First-principles data

* NiPt5Se12 (C2/m): r2SCAN+rVV10 plasma frequency 0.69 eV, rms Fermi velocity 1.93 ×10⁵ m/s, resistivity times mean free path 223 ×10⁻¹⁶ Ω m², lowest plasma frequency 0.59 eV, highest plasma frequency 0.82 eV, resistivity times mean free path along best axis 163 ×10⁻¹⁶ Ω m²